Calculated properties

tetragonal TaRh (P4/mmm, no. 123); PBE; ρ_calc: 14.81 g/cm³; cohesive energy of the solid: 7.41 eV atom⁻¹; total DOS at the Fermi energy: 0.76 per eV per atom
rhombohedral Ir₂B₃ (R3̄m, no. 166); r2SCAN; ρ_calc: 13.57 g/cm³; energy above the convex hull of competing phases: 70 meV per atom; cohesive energy of the solid: 6.70 eV atom⁻¹; total DOS at the Fermi energy: 0.11 per eV per atom